Simulation summary

PdTa2P3F3 [Cm]
functional: r²SCAN+rVV10
unit cell volume: 288.8 Å³
number of formula units Z: 2

HfTiSn2O8 [No. 44]
functional: DFT-r2SCAN
cell volume V: 283.5 Å³
number of formula units Z: 2
volume per atom: 11.81 Å³

B1 NaBr
functional: PW91
unit cell volume (Z = 4): 218.2 Å³
volume per atom: 27.27 Å³

Tl2BeBr4 [No. 11]
functional: r²SCAN+rVV10
cell volume V: 421.4 Å³
number of atoms in the cell: 14
volume per atom: 30.10 Å³

ZnSiN2 [No. 160]
functional: DFT-PBE
unit cell volume (hexagonal axes, Z = 3): 129.4 Å³

SbGaAsN [No. 24]
functional: DFT-PBEsol
volume of the conventional unit cell: 311.5 Å³
number of formula units Z: 4

CaAl2Si2-type BaCd2As2
functional: DFT-PBEsol
cell volume V (Z = 1): 134.7 Å³

SnS2 [No. 122]
functional: PET-MAD-S 1.6+D3(BJ) (machine-learned potential)
volume of the conventional unit cell: 322.2 Å³
number of atoms in the cell: 12
volume per atom: 26.85 Å³

Nb10CrRe [No. 139]
functional: r²SCAN+rVV10
unit cell volume (24 atoms): 408.5 Å³
volume per atom: 17.02 Å³

Pd2Si [No. 139]
functional: DFT (LDA)
unit-cell volume (Z = 2): 88.31 Å³
volume per atom: 14.72 Å³

TiRu7O16 [No. 71]
functional: DFT-r2SCAN
unit-cell volume (48 atoms): 505.4 Å³
volume per atom: 10.53 Å³

PdAl4Si [No. 166]
functional: DFT-r2SCAN
unit cell volume (hexagonal axes): 314.5 Å³
number of formula units Z: 3

Al3PAs2 [No. 119]
functional: GFN1-xTB (tight binding)
cell volume (12 atoms): 258.3 Å³
volume per atom: 21.53 Å³

Ti2VZn [P4/mmm]
functional: DFT-r2SCAN
volume of the conventional unit cell (4 atoms): 62.76 Å³

Mn2FeCoNi [Cmcm]
functional: DFT-r2SCAN
conventional cell volume: 247.8 Å³
number of atoms in the cell: 20

NaCuHgSnSSe3 [P1]
functional: PBEsol0
unit cell volume: 205.1 Å³
number of atoms in the cell: 8

TiWRuPt [No. 99]
functional: DFT-PBE
conventional cell volume (Z = 1): 62.47 Å³

ordered In0.4Ga0.2Al0.4As0.2Sb0.8 [No. 5]
functional: PET-OMAD-S (machine-learned potential)
unit cell volume: 1189 Å³
number of atoms in the cell: 40
volume per atom: 29.73 Å³

LiGaO2 [No. 194]
functional: PET-MAD-S 1.6 (machine-learned potential)
volume of the conventional unit cell: 85.89 Å³
number of atoms in the cell: 8
volume per atom: 10.74 Å³

CaY5 [No. 8]
functional: DFT-r2SCAN
volume of the conventional unit cell: 414.1 Å³
number of atoms in the cell: 12

HfFe4Si2 [P42/mnm]
functional: DFT-PBE
volume of the conventional unit cell (Z = 2): 178.1 Å³

Tl2HgSnTe4 [I-42m]
functional: DFT-HSE06
volume of the conventional unit cell (Z = 2): 541.4 Å³

Co3S4 [No. 227]
functional: DFT-PBE
cell volume V (Z = 8): 802.5 Å³

Ca3SeO6 [R-3]
functional: PBE0
unit-cell volume (hexagonal axes): 364.0 Å³
number of atoms in the cell: 30

Zr3Ni3Sb4 [No. 220]
functional: DFT-PBEsol
cell volume V: 732.4 Å³
number of atoms in the cell: 40

In3Sb2 [No. 164]
functional: DFT-r2SCAN
cell volume (Z = 1): 155.2 Å³
volume per atom: 31.04 Å³

Ga3Al3N5P [Cm]
functional: PBE+D4
unit-cell volume (Z = 2): 295.2 Å³
volume per atom: 12.30 Å³

Sc2N [No. 166]
functional: DFT-HSE06
unit cell volume (hexagonal axes): 142.5 Å³
number of atoms in the cell: 9

V5W2Fe [No. 139]
functional: DFT-r2SCAN
cell volume V (Z = 2): 219.5 Å³

Bi2Zr5O13 [No. 14]
functional: DFT-r2SCAN
unit cell volume (80 atoms): 1049 Å³

ZnP2 [No. 33]
functional: r²SCAN+D3(BJ)
unit cell volume (12 atoms): 231.9 Å³

fluorite-type PtAl2 [Fm-3m]
functional: DFT-PBEsol
cell volume: 204.6 Å³
number of formula units Z: 4
volume per atom: 17.05 Å³